Q: What does r2SCAN give for SrLaGa₃O₇ in Cmm2, orthorhombic (remark: signs depend on the cell's orientation)?
A: The ionic Pockels tensor component r51^ion is -0.84 pm/V, the ionic Pockels tensor component r42^ion is 0.47 pm/V, the ionic Pockels tensor component r33^ion is 0.40 pm/V, the ionic Pockels tensor component r13^ion is 0.24 pm/V and the ionic Pockels tensor component r23^ion is 0.12 pm/V.